Computed values

When Sr2(O2)F2 in C2/m is calculated with a learned potential, harmonic, at constant volume, without any electrons' part, on a structure that the potential relaxed and DFT didn't, the MLIP harmonic C_V(298 K) is 129.6 J/(mol K).

When ordered Cu2Sn0.75Ge0.25S3 in P1 is calculated with a learned potential, harmonic, at constant volume, without any electrons' part, on a structure that the potential relaxed and DFT didn't, the MLIP harmonic C_V(298 K) is 135.6 J/(mol K).

We ran PET-MAD, harmonic, at constant volume, on a structure that the potential relaxed and DFT didn't on SrAgAl in Pmma and found that its MLIP harmonic C_V(298 K) is 72.0 J/(mol K).

When Y2Mn2O5 in Pnnm is calculated with PET-OMat, harmonic, at constant volume, on a structure that the potential relaxed and DFT didn't, the MLIP harmonic C_V(298 K) is 188.1 J/(mol K).